First-principles data

Q: What does r2SCAN+rVV10 give for Cs₂Pt₃Po₄ (Fmmm)?
A: The energy above hull is 28 meV/atom, the cohesive energy is 3.82 eV/atom, the density is 8.95 g/cm³ and the formation energy with spin-orbit coupling is -0.387 eV/atom.

Q: What does DFT-HSE06 give for LiSi₂N₃ (Cmc2₁) (remark: without LO-TO splitting)?
A: The top optical phonon is 1088 cm-1.